First-principles data

compound, symmetry, system, functional, remark, result
ordered Hg0.5Zn0.5S0.75Te0.25, #160, -, Stillinger-Weber (force field), without LO-TO splitting, top zone-centre optical mode 443 cm^-1
In5Al3P8, Cm, on the lattice of In5Al3As8, HSE, -, theoretical electronic band gap 1.49 eV
MoAlO3, #194, "temperature: 300, grain: 20", "Boltzmann equation in PET-OMat, on a structure that the potential relaxed and DFT didn't", without scattering by spins, "mean LTC at 300 K (phonon Boltzmann equation, machine-learned force field) 55.49 W/(m·K); κL along the highest-κL direction (BTE, MLIP, 300 K) 63.86 W/(m·K); MLIP-BTE phonon thermal conductivity at 300 K, minimised over all directions 38.76 W/(m·K); lattice thermal conductivity anisotropy ratio κ_max/κ_min at 300 K (BTE, machine-learned potential) 1.65; directionally averaged lattice thermal conductivity κL of the isotopically pure crystal at 300 K from the phonon BTE with an ML potential 59.42 W/(m·K); κph(300 K) along a from Boltzmann transport with a machine-learned force field 63.86 W/(m·K)"
RhCoTa, #12, -1% biaxial strain in the (001) plane, PET-OMat-S (machine-learned potential), without LO-TO splitting, top zone-centre optical mode 240 cm^-1
(1 1 1)-oriented ordered W0.5Mo0.5 surface, #227, "Mo-terminated, with W beneath", r²SCAN, -, γ_surf 3.42 J/m^2
ZnHf4C2Sb, #187, -, r²SCAN, -, average volume of hafnium atoms by Bader partitioning 13.8 Å3; average volume of zinc atoms by Bader partitioning 23.7 Å3; average volume of carbon atoms by Bader partitioning 14.2 Å3; average volume of antimony atoms by Bader partitioning 26.8 Å3
IrYC2, #38, -, r²SCAN, -, C_abs/V of a small sphere in water (400–700 nm) 15 μm²/μm³; C_abs/V of a small sphere in water (700–1350 nm) 4.9 μm²/μm³
Bi2DyO4Cl, #123, -, r²SCAN, -, electron occupation of the 5d subshell per dysprosium atom 1.1; normalized first moment of the occupied Dy 5d projected density of states about the VBM -2.91 eV; electron occupation of the 6s subshell per bismuth atom 1.7; normalized first moment of the occupied Bi 6s projected density of states about the VBM -8.14 eV; electron occupation of the 6p subshell per bismuth atom 1.4; normalized first moment of the occupied Bi 6p projected density of states about the VBM -3.37 eV
(1 1 0)-oriented BeCN2 surface, #122, "N-terminated, with BeC beneath, from the bulk band edges", HSE, -, surface IP 7.63 eV
Al2CaGe2O8, #147, hole transport, HSE06 with spin–orbit coupling, "The holes are so heavy that they may hop rather than move in bands, which the calculation assumes", thermoelectric power (TEP) at 300 K with doping of 1e+18 per cubic centimetre 771 μV/K; thermoelectric power (TEP) at 300 K with doping of 1e+19 per cubic centimetre 573 μV/K; thermoelectric power (TEP) at 300 K with doping of 1e+20 per cubic centimetre 374 μV/K; thermoelectric power (TEP) at 300 K with doping of 1e+21 per cubic centimetre 175 μV/K
In2CuPt9, #123, -, r²SCAN, -, reflectance at 450 nm 59 %; reflectance at 550 nm 66 %; reflectance at 633 nm 67 %; reflectance at 650 nm 67 %
InAuNb2, #139, -, r²SCAN, -, CIE L* 78; a* -2; CIELAB b* -3; chroma C* 4
film of cubic MgAu (110) on cubic TaN (100), -, -, r²SCAN+rVV10, -, work per unit area to separate the interface into two free surfaces 1.88 J/m^2; closest atomic contact across the interface 2.35 Å; work function difference (MgAu minus TaN) 1.09 eV
C14 TiZn2, P63/mmc, "(10-10) surface, ending in Ti2Zn over 2 Zn", r²SCAN, -, site-projected magnetic moment of the outermost Ti atoms 1.10 Bohr magnetons
Sn4Zr5, #193, -, r²SCAN, -, average imaginary part of the interband relative permittivity (800–2500 nm) 27
ZrI4, #15, -, r²SCAN+rVV10, -, theoretical electronic band gap 2.02 eV